Simulation summary

compound & symmetry & theory & result \\
\hline
NaB₁₅ & I2₁2₁2₁ & r2SCAN meta-GGA & conduction-band density-of-states effective mass 1.4 m₀; effective density of states in the conduction band at room temperature 4.1e+19 cm⁻³; ΔE to next CB 1.25 eV; effective hole mass 0.81 m₀; valence-band density-of-states effective mass 1.3 m₀; valence band effective density of states N_v at room temperature 3.7e+19 cm⁻³ \\
K₃PrTb₂Se₆ & C2/m & r2SCAN+rVV10 & conduction-band density-of-states effective mass 1.3 m₀; effective density of states in the conduction band at room temperature 3.9e+19 cm⁻³; ΔE to next CB 0.36 eV; effective hole mass 0.72 m₀; valence-band density-of-states effective mass 1.4 m₀; valence band effective density of states N_v at room temperature 3.9e+19 cm⁻³ \\
Sr3CoNbO7 & P1 & r2SCAN+U & conduction-band density-of-states effective mass 1.2 m₀; effective density of states in the conduction band at room temperature 3.1e+19 cm⁻³; E(next same-spin CB) − E(lowest CB) 0.76 eV; effective hole mass 1.1 m₀; valence-band density-of-states effective mass 2.9 m₀; valence band effective density of states N_v at room temperature 1.2e+20 cm⁻³ \\
C₁₇H₁₂BrF₅N₂ & P1 & r2SCAN+rVV10 & conduction-band density-of-states effective mass 7.2 m₀; effective density of states in the conduction band at room temperature 4.9e+20 cm⁻³; ΔE to next CB 0.02 eV; effective hole mass 15 m₀; valence-band density-of-states effective mass 11 m₀; valence band effective density of states N_v at room temperature 9.1e+20 cm⁻³ \\
RbAg3TiSe4 & P-43m & r2SCAN+rVV10 & conduction-band density-of-states effective mass 0.54 m₀; effective density of states in the conduction band at room temperature 1e+19 cm⁻³; ΔE to next CB 0.25 eV; effective hole mass 0.78 m₀; valence-band density-of-states effective mass 2.0 m₀; valence band effective density of states N_v at room temperature 7e+19 cm⁻³ \\
ScPaGe₂O₈ & I-4m2 & r2SCAN meta-GGA & conduction-band density-of-states effective mass 32 m₀; effective density of states in the conduction band at room temperature 4.6e+21 cm⁻³; ΔE to next CB 0.00 eV; effective hole mass 1.9 m₀; valence-band density-of-states effective mass 8.9 m₀; valence band effective density of states N_v at room temperature 6.6e+20 cm⁻³ \\
C₁₃H₁₁BF₂N₂O & P-1 & r2SCAN+rVV10 & conduction-band density-of-states effective mass 14 m₀; effective density of states in the conduction band at room temperature 1.3e+21 cm⁻³; ΔE to next CB 0.01 eV; effective hole mass 6.0 m₀; valence-band density-of-states effective mass 7.9 m₀; valence band effective density of states N_v at room temperature 5.6e+20 cm⁻³ \\
PmCmV₂O₈ & I-4m2 & r2SCAN meta-GGA & conduction-band density-of-states effective mass 0.69 m₀; effective density of states in the conduction band at room temperature 1.4e+19 cm⁻³; E(next same-spin CB) − E(lowest CB) 0.63 eV; energy of the opposite-spin conduction band minimum above the CBM 0.10 eV; effective hole mass 11 m₀; valence-band density-of-states effective mass 9.0 m₀ \\
Cs3TlMg2Br8 & P-3m1 & r2SCAN+rVV10 & conduction-band density-of-states effective mass 6.2 m₀; effective density of states in the conduction band at room temperature 3.9e+20 cm⁻³; ΔE to next CB 0.10 eV; effective hole mass 3.3 m₀; valence-band density-of-states effective mass 4.8 m₀; valence band effective density of states N_v at room temperature 2.6e+20 cm⁻³ \\
K₂NpCl₆ & C2/m & r2SCAN+rVV10 & conduction-band density-of-states effective mass 5.4 m₀; effective density of states in the conduction band at room temperature 3.2e+20 cm⁻³; E(next same-spin CB) − E(lowest CB) 0.01 eV; energy of the opposite-spin conduction band minimum above the CBM 0.50 eV; effective hole mass 18 m₀; valence-band density-of-states effective mass 8.9 m₀ \\
NaIrPbH₆ & F-43m & r2SCAN meta-GGA & conduction-band density-of-states effective mass 1.1 m₀; effective density of states in the conduction band at room temperature 2.7e+19 cm⁻³; ΔE to next CB 2.95 eV; effective hole mass 1.8 m₀; valence-band density-of-states effective mass 7.6 m₀; valence band effective density of states N_v at room temperature 5.2e+20 cm⁻³ \\
Li₄Mn₃Cr(PO₄)₄ & Pm & r2SCAN+U & conduction-band density-of-states effective mass 5.0 m₀; effective density of states in the conduction band at room temperature 2.8e+20 cm⁻³; E(next same-spin CB) − E(lowest CB) 0.68 eV; energy of the opposite-spin conduction band minimum above the CBM 0.66 eV; effective hole mass 3.4 m₀; valence-band density-of-states effective mass 4.9 m₀ \\
BaAg₂Te₂ & P-1 & r2SCAN+rVV10 & conduction-band density-of-states effective mass 0.21 m₀; effective density of states in the conduction band at room temperature 2.4e+18 cm⁻³; ΔE to next CB 0.10 eV; effective hole mass 0.71 m₀; valence-band density-of-states effective mass 1.6 m₀; valence band effective density of states N_v at room temperature 4.9e+19 cm⁻³ \\
SrIrF6 & Fm-3m & r2SCAN meta-GGA & conduction-band density-of-states effective mass 6.6 m₀; effective density of states in the conduction band at room temperature 4.2e+20 cm⁻³; E(next same-spin CB) − E(lowest CB) 2.85 eV; energy of the opposite-spin conduction band minimum above the CBM 2.67 eV; effective hole mass 9.9 m₀; valence-band density-of-states effective mass 14 m₀ \\
NaSn₂IBr₄ & C2/m & r2SCAN+rVV10 & conduction-band density-of-states effective mass 0.89 m₀; effective density of states in the conduction band at room temperature 2.1e+19 cm⁻³; ΔE to next CB 0.32 eV; effective hole mass 0.82 m₀; valence-band density-of-states effective mass 0.88 m₀; valence band effective density of states N_v at room temperature 2.1e+19 cm⁻³ \\
C₆H₂N₃O₇Tl & P2₁/c & r2SCAN+rVV10 & conduction-band density-of-states effective mass 3.5 m₀; effective density of states in the conduction band at room temperature 1.6e+20 cm⁻³; ΔE to next CB 0.00 eV; effective hole mass 7.0 m₀; valence-band density-of-states effective mass 8.4 m₀; valence band effective density of states N_v at room temperature 6.1e+20 cm⁻³ \\
RaB₂C₂ & I4/mcm & r2SCAN meta-GGA & conduction-band density-of-states effective mass 0.98 m₀; effective density of states in the conduction band at room temperature 2.4e+19 cm⁻³; ΔE to next CB 1.01 eV; effective hole mass 0.45 m₀; valence-band density-of-states effective mass 1.6 m₀; valence band effective density of states N_v at room temperature 4.9e+19 cm⁻³ \\
In2TiF6 & P-3m1 & r2SCAN+U & conduction-band density-of-states effective mass 29 m₀; effective density of states in the conduction band at room temperature 3.9e+21 cm⁻³; ΔE to next CB 0.00 eV; effective hole mass 3.7 m₀; valence-band density-of-states effective mass 9.3 m₀; valence band effective density of states N_v at room temperature 7.2e+20 cm⁻³ \\
ErPaV₂O₈ & I-4 & r2SCAN meta-GGA & conduction-band density-of-states effective mass 9.7 m₀; effective density of states in the conduction band at room temperature 7.5e+20 cm⁻³; E(next same-spin CB) − E(lowest CB) 0.09 eV; energy of the opposite-spin conduction band minimum above the CBM 0.51 eV; effective hole mass 4.3 m₀; valence-band density-of-states effective mass 2.7 m₀ \\
Li2RaP2 & I4/mmm & r2SCAN meta-GGA & conduction-band density-of-states effective mass 1.4 m₀; effective density of states in the conduction band at room temperature 4e+19 cm⁻³; ΔE to next CB 0.24 eV; effective hole mass 0.65 m₀; valence-band density-of-states effective mass 2.1 m₀; valence band effective density of states N_v at room temperature 7.6e+19 cm⁻³ \\
NaTaBr₆ & R-3 & r2SCAN+rVV10 & conduction-band density-of-states effective mass 5.0 m₀; effective density of states in the conduction band at room temperature 2.8e+20 cm⁻³; ΔE to next CB 0.10 eV; effective hole mass 2.5 m₀; valence-band density-of-states effective mass 5.8 m₀; valence band effective density of states N_v at room temperature 3.5e+20 cm⁻³ \\
Ba₂ScHO₃ & P4/nmm & r2SCAN meta-GGA & conduction-band density-of-states effective mass 0.92 m₀; effective density of states in the conduction band at room temperature 2.2e+19 cm⁻³; ΔE to next CB 0.59 eV; effective hole mass 2.6 m₀; valence-band density-of-states effective mass 5.9 m₀; valence band effective density of states N_v at room temperature 3.6e+20 cm⁻³ \\
BaCaZrSnO₆ & F-43m & r2SCAN meta-GGA & conduction-band density-of-states effective mass 0.40 m₀; effective density of states in the conduction band at room temperature 6.4e+18 cm⁻³; ΔE to next CB 0.17 eV; effective hole mass 2.0 m₀; valence-band density-of-states effective mass 6.1 m₀; valence band effective density of states N_v at room temperature 3.7e+20 cm⁻³ \\
TlErCdCl6 & P-31c & r2SCAN+rVV10 & conduction-band density-of-states effective mass 0.77 m₀; effective density of states in the conduction band at room temperature 1.7e+19 cm⁻³; ΔE to next CB 0.14 eV; effective hole mass 1.3 m₀; valence-band density-of-states effective mass 2.4 m₀; valence band effective density of states N_v at room temperature 9.3e+19 cm⁻³ \\